Computed values

Ra2CuTeO6 [I4/mmm, No. 139] | r2SCAN meta-GGA | unit cell volume (Z = 2) 288.4 Å³
CaCuO<sub>2</sub> [Cmmm] | HSE06 hybrid DFT | conventional cell volume 188.2 Å³ | number of atoms in the cell 16 | volume per atom 11.76 Å³
Nb<sub>4</sub>Zn [Fmmm] | r2SCAN meta-GGA | unit cell volume 346.0 Å³ | number of formula units Z 4
α-manganese dioxide | r2SCAN+U | volume of the unit cell 270.2 Å³ | number of atoms in the cell 24 | volume per atom 11.26 Å³
ordered Mg<sub>0.125</sub>Hg<sub>0.125</sub>Cd<sub>0.75</sub>S<sub>0.5</sub>Se<sub>0.5</sub> [Pm] | DFT (PBEsol) | unit cell volume 418.0 Å³ | number of atoms in the cell 16
cesium metaphosphate [P2<sub>1</sub>/c] | r2SCAN meta-GGA | cell volume 373.6 Å³ | number of atoms in the cell 20
MAX-phase Zr<sub>2</sub>InN | DFT (PBEsol) | cell volume V 136.4 Å³ | number of atoms in the cell 8
PtTeCl<sub>2</sub> [P-1] | r2SCAN+rVV10 | cell volume V (8 atoms) 195.9 Å³
Mg<sub>2</sub>In<sub>4</sub>Bi<sub>3</sub> [P-1] | r2SCAN+rVV10 | conventional cell volume (9 atoms) 250.0 Å³
rock-salt gallium telluride [Fm-3m] | r2SCAN+rVV10 | volume of the conventional unit cell 197.7 Å³ | number of formula units Z 4
SnGeO<sub>3</sub> [R-3] | r2SCAN+rVV10 | unit-cell volume (hexagonal axes) 437.9 Å³ | number of atoms in the cell 30
BaCaPt [P4/nmm] | DFT (PBEsol) | cell volume 179.5 Å³ | number of formula units Z 2
NbV<sub>4</sub>Ru<sub>5</sub> [P4/mmm] | r2SCAN meta-GGA | unit cell volume (10 atoms) 139.0 Å³
FrNO2 [P3121] | r2SCAN meta-GGA | cell volume (12 atoms) 256.7 Å³
16H polytype of cadmium iodide [P6<sub>3</sub>mc] | DFT-LDA | conventional cell volume (Z = 8) 821.1 Å³
ScNiZn3Bi4 [Pm] | r2SCAN+rVV10 | cell volume V (72 atoms) 1640 Å³
GdRhGa [P-62m] | r2SCAN meta-GGA | unit-cell volume (Z = 3) 172.8 Å³
SrMg<sub>2</sub>PtGe [I4mm] | SG4 | cell volume V (10 atoms) 221.6 Å³
Mg<sub>2</sub>SnSe<sub>4</sub> [I-4] | r2SCAN+rVV10 | volume of the unit cell (14 atoms) 385.1 Å³
AuIn<sub>2</sub> [Fm-3m] | OFR2 | unit cell volume 279.4 Å³ | number of formula units Z 4
Ca<sub>3</sub>Ti<sub>2</sub>O<sub>6</sub> [C2/m] | r2SCAN+U | conventional cell volume (Z = 2) 281.4 Å³ | volume per atom 12.79 Å³
Tb<sub>2</sub>Al [Pnma] | r2SCAN meta-GGA | conventional cell volume 318.8 Å³ | number of formula units Z 4
tungsten digermanide [I4/mmm] | DFT (PBEsol) | conventional cell volume (Z = 2) 89.59 Å³
Ti<sub>2</sub>VPt [P4/mmm] | r2SCAN meta-GGA | unit-cell volume 60.59 Å³ | number of formula units Z 1
Hf3Zr [Imm2] | DFT (PBE) | cell volume 181.5 Å³ | number of atoms in the cell 8
Mn<sub>5</sub>(AsO<sub>4</sub>)<sub>3</sub>Cl [P6<sub>3</sub>/m] | r2SCAN+U | volume of the conventional unit cell (42 atoms) 529.6 Å³
SrAu2CuGe [Imm2] | DFT (PBEsol) | unit cell volume (10 atoms) 202.9 Å³
Sr<sub>2</sub>Ir<sub>2</sub>AlSi [P4mm] | HSE12 | volume of the unit cell (6 atoms) 142.5 Å³ | volume per atom 23.75 Å³
LuWN<sub>3</sub> [R3c] | r2SCAN meta-GGA | unit cell volume (hexagonal axes) 364.2 Å³ | number of formula units Z 6 | volume per atom 12.14 Å³
In2AlAs3 [I-4m2] | r2SCAN meta-GGA | volume of the unit cell (12 atoms) 317.4 Å³
Ca<sub>2</sub>PbBr<sub>6</sub> [P-3m1] | DFT (PBE) | cell volume V (9 atoms) 286.4 Å³
ordered CeNBr<sub>0.5</sub>Cl<sub>0.5</sub> [P4mm] | r2SCAN meta-GGA | volume of the unit cell (6 atoms) 119.0 Å³ | volume per atom 19.84 Å³